First-principles data

- PrPtGa2(021) surface (space group Cmcm): r2SCAN surface energy 1.25 J/m2
- Lu4Sb2BiAs (space group R3m), ordering with R3m symmetry, 30% of pairs unlike: PBEsol density of states within about 0.4 eV of the Fermi level 0.183 states/eV per atom, energy relative to the R-3m order with 40% unlike pairs 0.572 meV/atom
- LiMnAs2O7 (space group P1): r2SCAN+U shifted to the HSE06 gap refractive index at 589 nm (at 31° from c) 1.83, refractive index at 589 nm (at 43° from b) 1.89, refractive index at 589 nm (at 50° from a) 1.97
- HfMoNi6 (space group P-6m2): MS1 density of states within about 0.2 eV of the Fermi level 0.660 states/eV per atom
- PdGaCrO6 (space group P42nm): r2SCAN quadrupole coupling size (Cr) 29.3 MHz, highest NQR line (Cr) 15.2 MHz
- Cs2TiSe3 (space group Cmcm): r2SCAN+rVV10 electron density of states mass 2.9 m_e, effective density of conduction states at 300 K 1.2e+20 per cm³, distance to the next conduction band 0.61 eV, hole mass 0.64 m_e, hole density of states mass 2.6 m_e, effective density of valence states at 300 K 1e+20 per cm³
- BaVNiP2 (space group I-4m2), (110)-plane biaxial strain: +0.8%: vdW-DF-cx theoretical band gap 0.00 eV
- ordered Hf0.75Zr0.25O2 (space group P-1), point defect H_i, under the most favorable growth conditions for the defect: r2SCAN with HSE06 band edges formation energy with Fermi level at valence band top (charge +1) -1.76 eV, formation energy with Fermi level at valence band top (charge -1) 5.94 eV
- BaYMnSe4 (space group P-1): r2SCAN+rVV10 mean Bader basin volume (Ba) 27.0 Å³, mean Bader basin volume (Y) 15.6 Å³, mean Bader basin volume (Mn) 12.9 Å³, mean Bader basin volume (Se) 32.6 Å³
- hexagonal dinickel phosphide: MS2 energy of formation -0.39 eV/atom; vs experiment: formation enthalpy = -44.17 kcal/mol (298 K)
- BaCaBiTaO6 (space group Cm), in the BaSrBiTaO6 lattice: r2SCAN lowest optical phonon at the zone centre (negative if imaginary) -68.57 cm⁻¹
- SrMoO3 (strontium molybdate(IV)) (space group C2/m): r2SCAN+U mean Bader basin volume (Sr) 15.9 Å³, mean Bader basin volume (Mo) 10.2 Å³, mean Bader basin volume (O) 12.7 Å³
- Pt3Zn2Ga (space group P-3m1): r2SCAN interband ε2 (0.5 eV) 32, interband ε2 (0.75 eV) 11, interband ε2 (1 eV) 6.7, interband ε2 (1.25 eV) 6.0, interband ε2 (1.5 eV) 6.6, interband ε2 (2 eV) 7.5
- BiNb3O9 (space group P21/m), electrons: HSE06 + spin-orbit coupling highest power factor over relaxation time (300 K) 13 ×10¹⁰ W/(m K² s), highest power factor over relaxation time (600 K) 26 ×10¹⁰ W/(m K² s), highest power factor over relaxation time (900 K) 32 ×10¹⁰ W/(m K² s)
- Ba14Ir3Au6 (space group P3m1): r2SCAN plasma frequency 1.26 eV, rms Fermi velocity 1.91 ×10⁵ m/s, lowest plasma frequency 1.18 eV, highest plasma frequency 1.30 eV
- non-crystalline (Hf0.71Ti0.29)O2: r2SCAN+rVV10 (remark: a learned potential made the glass) harmonic heat capacity (500 K) 0.385 J/(g K), harmonic heat capacity (600 K) 0.398 J/(g K)
- CoNi2Pt (space group I4/mmm): r2SCAN quadrupole coupling size (Ni) 9.50 MHz, highest NQR line (Ni) 4.75 MHz
- SrWO4 (strontium tungstate) (space group P4/nbm), point defect Li_Sr: HSE06 transition level above valence band (+1/-1) 1.25 eV, transition level below conduction band (+1/-1) 4.09 eV
- orthorhombic lithium thiogallate: r2SCAN gap slope with pressure 81.2 meV/GPa, theoretical gap slope with log volume -3.83 eV, theoretical least direct gap slope with log volume -3.83 eV, hydrostatic bulk modulus 47.2 GPa
- NaCmTiO4 (space group P4/nmm): r2SCAN hole mass (in the ab plane) 1.5 m_e
- FeCo2Ga on 3C-SiC(110): r2SCAN with HSE06 band edges (remark: this method failed its lab check) electron barrier 0.52 eV, hole barrier 1.70 eV
- Mg2CdSeS2 (space group Cmc21): r2SCAN net moment 0.00 μB/atom
- non-crystalline Te-As (31 at.% As, balance Te): r2SCAN+rVV10 (remark: a learned potential made the glass) density 5.526 g/cm³, Young's modulus 20.749 GPa, mean coordination 2.433, mean bond length 2.709 Å, formation energy 0.122 eV/atom
- W2Mo4RuAg (space group Pmmm): LAK density of states within about 0.2 eV of the Fermi level 0.994 states/eV per atom
- TaMnZn (space group R-3m): r2SCAN mean Bader basin volume (Ta) 16.9 Å³, mean Bader basin volume (Mn) 12.9 Å³, mean Bader basin volume (Zn) 13.6 Å³
- Pt2Cu3 (space group R-3m), (0001)-plane biaxial strain: -2.4%: PBEsol (remark: without LO-TO splitting) top optical phonon 255 cm-1
- Ba2RhInN (space group P4/mmm): r2SCAN+rVV10 permittivity at 633 nm (ε1) -6.1, permittivity at 633 nm (ε2) 8.4
- CoPtSi2 (space group P21): r2SCAN energy of formation -0.35 eV/atom
- A15 Nb3Au(100) on a cubic CsHgF3(100) substrate: r2SCAN+rVV10 shortest distance across 2.01 Å, interface dipole -0.636 eV
- Ca3InP3 (space group Pnma), at 300 K: r2SCAN median speed (heat carriers along the worst direction) 1.8 km/s, median lifetime (heat carriers along the worst direction) 13 ps
- La4Bi2PTe (space group P2/m): r2SCAN+rVV10 volume 33.3 Å³/atom
- NiAl2 (space group I4/mcm): r2SCAN interband ε2 (3 eV) 14, interband ε2 (5 eV) 8.0